Calculated properties

Ga₂In₇ZnON₉ [No. 8]; r²SCAN; bulk elastic modulus: 147 GPa
Ga₂CaSe₄ [No. 97]; HSE06; calculated minimum vertical gap between the valence and conduction bands: 2.84 eV; calculated band gap with SOC: 2.59 eV
W₂Li₂O₇ [No. 2], at 300 K; r²SCAN; κ_ph: 4.4 W m-1 K-1; isotopically pure lattice thermal conductivity: 4.4 W m-1 K-1; lattice thermal conductivity at a crystallite size of 100 nm: 2.8 W m-1 K-1; phonon thermal diffusivity D_ph: 1.8 mm²/s; isochoric volumetric heat capacity: 2.42 MJ/(m³ K); heat-capacity-weighted anharmonic linewidth-to-frequency ratio in percent: 2.5
ZnPbNa₂F₈ [No. 65]; r²SCAN; cell volume per atom: 14.1 Å^3/atom